First-principles data

| Compound | Space group | System | Method | Remark | Result | expt. |
|---|---|---|---|---|---|---|
| K4Na2TeO6 | P2_1/c, monoclinic | holes | r2SCAN + SOC | The holes are so heavy that they may hop rather than move in bands, which the calculation assumes | highest power factor normalised by the relaxation time at room temperature 5.5 ×10¹⁰ W/(m K² s) | - |
| Cs2SnF2I4 | I4/mmm, tetragonal | - | r2SCAN | - | atomic volume 41.4 A^3/atom | - |
| Pbcn CaNb2O6(100) on Cm AlGa3N4(010) [wurtzite (11-20)] | - | - | r2SCAN+rVV10 | - | work of interfacial separation 1.25 J/m²; minimum atom–atom distance between film and substrate 1.86 Å; interface dipole potential step ΔV -3.70 eV | - |
| Hg(HF2)2 | Fddd, orthorhombic | - | r2SCAN shifted to the HSE06 gap | - | direct-transition absorption onset at α = 1 × 10⁴ cm⁻¹ 5.54 eV; calculated optical absorption onset relative to E_g 0.78 eV; direct-transition absorption onset at α = 10 × 10⁴ cm⁻¹ 6.22 eV; α_direct at λ = 589 nm 0.00 per μm; photovoltaic efficiency limit of a 0.5 μm film from direct optical transitions 0.0 % | - |
| Sr3RhBi3 | C2/m, monoclinic | - | r2SCAN+rVV10 | - | bandgap calculated with spin–orbit coupling (SOC) 0.00 eV | - |
| LaMnAl11 | C2/m, monoclinic | - | r2SCAN | - | formation enthalpy -0.21 eV atom⁻¹ | - |
| Ag2HgSnSeS3 | Cm | - | r2SCAN + SOC | The undoped crystal's own electrons and holes change the coefficient by 10 μV/K or more up to 10¹⁸ per cm³ at 300 K, up to 10¹⁹ at 600 K and up to 10²⁰ at 900 K, and the second set's often at heavier doping and lower temperature too. Those values, of which some even have their sign reversed, hang on the gap, and on giving electrons and holes the same relaxation time. r2SCAN usually makes a gap too narrow. HSE06 gives these bands a gap of 0.83 eV | 300 K thermoelectric power (TEP) without doping -266 uV/K; 600 K thermoelectric power (TEP) without doping -137 uV/K; 900 K thermoelectric power (TEP) without doping -98 uV/K | - |
| Mg2Ge2As3P | C2, monoclinic | - | HSE06 | - | calculated E_g 1.83 eV | - |
| Ir3Sn7 | Im-3m, cubic | - | r2SCAN | - | phonon band center 129 1/cm; Debye temperature from the mean phonon frequency 248 K; largest gap in the phonon spectrum 0 1/cm; ZPVE 24.1 meV/atom; isochoric specific heat capacity (298 K) 0.171 J g⁻¹ K⁻¹ | - |
| BaRh(PO4)2 | C2/m | at 300 K | r2SCAN | - | intragrain lattice thermal conductivity along a for a grain size of 100 nm 2.0 W/m·K; intragrain lattice thermal conductivity along b for a grain size of 100 nm 3.2 W/m·K; lattice thermal conductivity κ_L of an individual 100 nm crystallite along the c axis 1.2 W/m·K | - |
| amorphous Si64Mg26Sc10 oxynitride with 14% N | - | - | HSE06 | a learned potential made the glass | calculated band gap including tail states 4.729 eV | - |
| Ce3Pm4YN8 | R-3m | - | r2SCAN | - | atomic volume 16.2 A^3/atom | - |
| TaNiSi | P-62m, hexagonal | at the lattice parameters of ZrNiSi | PBEsol | doubtful | ab-plane electron-phonon resistivity at room temperature 313.6 uOhm cm; phonon-limited resistivity along the c axis at room temperature 128.8 uOhm cm; electron-phonon interaction constant lambda 1.015; conduction-electron mean free path at room temperature 1.233 nm | - |
| SrMgF4 | Cmc2_1, orthorhombic | fluorine vacancy defect (VF), Wyckoff 4a (0, 0.47, 0.39), at the chemical potential limit that most favors the defect | r2SCAN with HSE06 band edges | - | formation energy E_f of the defect with charge +1 for a Fermi level at the top of the valence band -6.37 eV; formation energy E_f of the defect with charge 0 for a Fermi level at the top of the valence band 1.30 eV; formation energy E_f of the defect with charge -1 for a Fermi level at the top of the valence band 9.24 eV | - |
| rock-salt RbBr | Fm-3m, cubic | - | BLYP | - | compression modulus 10 GPa | bulk modulus 13 GPa (NaCl structure, 298 K, adiabatic) |
| cubic Sc2O3 | - | substitutional aluminum on the scandium site complexed with substitutional nitrogen on the oxygen site (AlSc–NO) | r2SCAN | - | minimum computed energy of the pair at 3.87 Å relative to the pair at its shortest separation (total charge -1) -0.12 eV; minimum computed energy of the pair at 4.0 Å relative to the pair at its shortest separation (total charge -1) -0.17 eV; minimum computed energy of the pair at 4.41 Å relative to the pair at its shortest separation (total charge -1) -0.16 eV | - |
| Er5Mg24 | I-43m, cubic | - | r2SCAN | - | formation enthalpy -0.05 eV atom⁻¹ | - |
| YSbS3 | P2_1/m, monoclinic | antimony vacancy defect (VSb), Δμ at the growth limit of lowest defect ΔH_f | r2SCAN+rVV10 with HSE06 band edges | - | formation energy with the Fermi level at midgap 0.97 eV | - |
| Rb2Na2SeS | P4mm, tetragonal | - | r2SCAN+rVV10 | - | average Bader volume of Rb 30.3 Å³; average Bader volume of Na 9.8 Å³; average Bader volume of Se 48.0 Å³; average Bader volume of S 44.1 Å³ | - |
| half-Heusler DyNiBi | - | substitutional antimony on the bismuth site (SbBi), Δμ at the growth limit of lowest defect ΔH_f | r2SCAN with HSE06 band edges | - | formation energy E_f of the defect with charge 0 for a Fermi level at the top of the valence band 0.01 eV | - |
| Mg4ZrN4 | P-1, triclinic | absolute temperature 300 K | r2SCAN | - | 50% thermal conductivity accumulation frequency 67 1/cm; 90% thermal conductivity accumulation frequency 174 1/cm | - |
| BaMnSnF6 | P3, trigonal | - | r2SCAN+U | - | calculated E_g^dir 4.42 eV; bandgap calculated with spin–orbit coupling (SOC) 4.39 eV | - |
| calcium-ferrite-type CaGa2O4 | - | substitutional sodium on the calcium site (NaCa) | the study of a defect (r2SCAN, against HSE06's band edges) | - | defect formation energy (DFE) with E_F at the center of the band gap, under defect-favoring growth conditions -0.13 eV | - |
| TlNbO(P2O7) | P2_1/c, monoclinic | - | r2SCAN | - | energy above hull (E_hull) 5 meV/atom; cohesive energy per atom 5.57 eV atom⁻¹; crystallographic density D_x 4.42 g/cm³; formation energy with SOC -2.382 eV atom⁻¹ | - |
| Si(PO4)(OH) | C2/c, monoclinic | - | r2SCAN + SOC | - | spin splitting ΔE_VB 0.00 meV; α (VB spin splitting) 0.00 eV Å; conduction-band spin splitting 0.00 meV; linear spin-splitting coefficient of the conduction band 0.00 eV Å | - |
| SrAgScS3 | P2_1/m, monoclinic | - | r2SCAN + SOC | The undoped crystal's own electrons and holes change the coefficient by 10 μV/K or more up to 10¹⁸ per cm³ at 900 K, and the second set's often at heavier doping and lower temperature too. Those values hang on the gap, and on giving electrons and holes the same relaxation time. r2SCAN usually makes a gap too narrow. HSE06 gives these bands a gap of 1.61 eV | Seebeck coefficient along the most conductive principal axis at 600 K without doping 51 uV/K; Seebeck coefficient along the most conductive principal axis at 900 K without doping 15 uV/K; Seebeck coefficient S of the undoped material at 600 K along the axis of second-highest conductivity -670 uV/K; Seebeck coefficient S of the undoped material at 900 K along the axis of second-highest conductivity -521 uV/K; undoped Seebeck coefficient along the third-best conducting direction at 600 K -391 uV/K; undoped Seebeck coefficient along the third-best conducting direction at 900 K -285 uV/K | - |
| Zr5Pb3P | P63/mcm | - | r2SCAN | - | compression modulus 109 GPa | - |
| SrBi2S4 | Pnma, orthorhombic | - | r2SCAN+rVV10 | - | formation enthalpy -1.05 eV atom⁻¹ | - |
| CuHg2AlS4 | I-4, tetragonal | - | r2SCAN | - | static dielectric constant ε_0 16.4 | - |
| HfSn2S6 | P-3m1, trigonal | neutral interstitial lithium (Li_i), periodic cell with 36 atoms | LDA | - | calculated max. energy gap near E_F 0.952 eV; calculated ε(lowest unoccupied) − ε(highest occupied) 0.000 eV | - |
| I4/mmm Ba2HfS4(001)/Fd-3m Si(100), coincidence cell 4 | - | - | r2SCAN+rVV10 with HSE06 band edges | - | valence band lineup (Ba2HfS4 measured from Si) -1.88 eV; conduction band lineup (Ba2HfS4 measured from Si) -1.37 eV | - |
| cubic Y2O3 | Ia-3, cubic | substitutional silicon on the yttrium site complexed with substitutional silicon on the yttrium site (SiY–SiY) | r2SCAN | the host may rearrange around Si_Y–Si_Y(0); the host may rearrange around Si_Y–Si_Y(-2) | transition level (0/2−) above E_v 4.19 eV | - |